First-principles data

Within hybrid DFT (HSE06), a substitutional Al impurity at the Zr site neighboring a substitutional Sr impurity at the Hf site in Hf1 O4 Zr1 in No. 7 (an ordered alloy) is found to have a metastable E(2-/3-) - E_VBM of 1.50 eV and a metastable E_CBM - E(2-/3-) of 4.08 eV.
Within hybrid DFT (HSE06), a substitutional Li impurity at the Zn site neighboring a Zn vacancy defect in Ga1 In1 O4 Zn1 in No. 10 (an ordered alloy) is found to have a metastable E(-/2-) - E_VBM of 1.35 eV and a metastable E_CBM - E(-/2-) of 1.63 eV.
A substitutional Y impurity at the Ca site neighboring a H interstitial defect in fluorite CaF₂ was studied in hybrid DFT (HSE06) (remark: Y_Ca–H_i(+2) is lower with its parts further apart), where its metastable E(2+/+) - E_VBM equals 5.77 eV and its metastable E_CBM - E(2+/+) equals 3.68 eV.
Within DFT (r2SCAN), a substitutional Mg impurity at the Ti site neighboring a substitutional Mg impurity at the Ti site in anatase TiO₂ in No. 141 is found to have a metastable E(2-/3-) - E_VBM of 0.78 eV and a metastable E(3-/4-) - E_VBM of 0.49 eV.
Within hybrid DFT (HSE06), a substitutional Cl impurity at the C site neighboring a H interstitial defect in 4H-SiC in No. 186 (remark: Cl_C–H_i(+4) may not be converged) is found to have a metastable E(4+/3+) - E_VBM of 1.64 eV and a metastable E_CBM - E(4+/3+) of 1.50 eV.
Within DFT (r2SCAN), a substitutional Sc impurity at the Zr site neighboring a substitutional Y impurity at the Zr site in monoclinic ZrO₂ in No. 14 is found to have a metastable E(-/2-) - E_VBM of 0.22 eV.
A substitutional C impurity at the N site neighboring a substitutional Ca impurity at the Ga site in Ga1 N1 was studied in DFT (r2SCAN) (remark: C_N–Ca_Ga(+4) may not be converged), where its metastable E(4+/3+) - E_VBM equals 0.16 eV.
Within DFT (r2SCAN), Al on Y's site next to interstitial O in cubic Y2O3 in Ia-3 is found to have a metastable E(2+/+) - E_VBM of -0.04 eV, a metastable E(+/0) - E_VBM of 0.39 eV, a metastable E(0/-) - E_VBM of 2.13 eV and a metastable E(-/2-) - E_VBM of 1.05 eV.
Within hybrid DFT (HSE06), N on O's site next to interstitial Li in wurtzite ZnO in P63mc (remark: N_O–Li_i(+4) may not be converged) is found to have a metastable E(4+/3+) - E_VBM of 0.29 eV and a metastable E_CBM - E(4+/3+) of 2.24 eV.
Within DFT (r2SCAN), a H interstitial defect neighboring a H interstitial defect in theta-Al₂O₃ is found to have a metastable E(2+/+) - E_VBM of 3.91 eV, a metastable E(+/0) - E_VBM of 1.16 eV, a metastable E(0/-) - E_VBM of 5.60 eV and a metastable E(-/2-) - E_VBM of 2.84 eV.
Within DFT (r2SCAN), a substitutional B impurity at the Si site neighboring a Si-on-N antisite defect in β-Si₃N₄ (remark: B_Si–Si_N(-2) can rearrange into a lower defect; B_Si–Si_N can rearrange into a lower defect) is found to have a metastable E(-/2-) - E_VBM of 3.06 eV.
A substitutional F impurity at the O site neighboring a Sc vacancy defect in cubic Sc₂O₃ was studied in DFT (r2SCAN), where its metastable E(0/-) - E_VBM equals 0.67 eV and its metastable E(-/2-) - E_VBM equals 0.68 eV.
Within hybrid DFT (HSE06), B on Al's site next to C on N's site in wurtzite AlN in P63mc is found to have a metastable E(2+/+) - E_VBM of 1.15 eV, a metastable E_CBM - E(2+/+) of 4.45 eV, a metastable E(+/0) - E_VBM of 1.11 eV and a metastable E_CBM - E(+/0) of 4.49 eV.
Within hybrid DFT (HSE06), a Si vacancy defect in sinoite (Si₂N₂O) (remark: the host may rearrange around v_Si(-2); v_Si can rearrange into a lower defect) is found to have a metastable E(-/2-) - E_VBM of 2.44 eV and a metastable E_CBM - E(-/2-) of 4.17 eV.
A substitutional P impurity at the Si site neighboring a Si vacancy defect in Hf1 O4 Si1 in No. 141 was studied in hybrid DFT (HSE06) (remark: P_Si–v_Si can rearrange into a lower defect), where its metastable E(0/-) - E_VBM equals 3.25 eV, its metastable E_CBM - E(0/-) equals 3.99 eV, its metastable E(-/2-) - E_VBM equals 2.49 eV and its metastable E_CBM - E(-/2-) equals 4.75 eV.
Within hybrid DFT (HSE06), a substitutional Cl impurity at the Te site neighboring a substitutional Cl impurity at the Te site in Te1 Zn1 is found to have a metastable E(2+/+) - E_VBM of 1.59 eV and a metastable E_CBM - E(2+/+) of 0.65 eV.
A substitutional S impurity at the P site neighboring a P vacancy defect in In1 P1 was studied in DFT (r2SCAN) (remark: the host may rearrange around S_P–v_P(0)), where its metastable E(+/0) - E_VBM equals 0.42 eV.
A substitutional C impurity at the O site neighboring a Ga self-interstitial in beta-Ga₂O₃ was studied in hybrid DFT (HSE06), where its metastable E(5+/4+) - E_VBM equals 1.88 eV, its metastable E_CBM - E(5+/4+) equals 2.30 eV, its metastable E(4+/3+) - E_VBM equals 1.31 eV, its metastable E_CBM - E(4+/3+) equals 2.88 eV, its metastable E(3+/2+) - E_VBM equals 2.18 eV and its metastable E_CBM - E(3+/2+) equals 2.01 eV.
Within hybrid DFT (HSE06), Al on Mg's site next to interstitial H in MgO in Fm-3m is found to have a metastable E(2+/+) - E_VBM of 5.10 eV, a metastable E_CBM - E(2+/+) of 1.44 eV, a metastable E(+/0) - E_VBM of 3.56 eV and a metastable E_CBM - E(+/0) of 2.98 eV.
Interstitial H next to interstitial H in h-BN in P63/mmc was studied in DFT (r2SCAN) (remark: H_i–H_i(+2) is lower with its parts further apart), where its metastable E(2+/+) - E_VBM equals 1.32 eV.
A substitutional Se impurity at the As site neighboring a H interstitial defect in As1 Ga1 was studied in DFT (r2SCAN), where its metastable E(2+/+) - E_VBM equals 0.67 eV.
Within hybrid DFT (HSE06), a substitutional Al impurity at the Zn site neighboring a H interstitial defect in Se1 Zn1 is found to have a metastable E(2+/+) - E_VBM of 1.65 eV, a metastable E_CBM - E(2+/+) of 0.76 eV, a metastable E(+/0) - E_VBM of 0.24 eV and a metastable E_CBM - E(+/0) of 2.18 eV.
Within DFT (r2SCAN), Zr on Si's site next to interstitial Na in alpha-quartz SiO2 in P3221 is found to have a metastable E(+/0) - E_VBM of 5.55 eV.
Within hybrid DFT (HSE06), a substitutional Lu impurity at the Hf site neighboring a substitutional S impurity at the O site in monoclinic HfO₂ in No. 14 (remark: the host may rearrange around Lu_Hf–S_O(+5); Lu_Hf–S_O(+5) may not be converged; a level of Lu_Hf–S_O may be missing) is found to have a metastable E(5+/4+) - E_VBM of 2.06 eV and a metastable E_CBM - E(5+/4+) of 3.62 eV.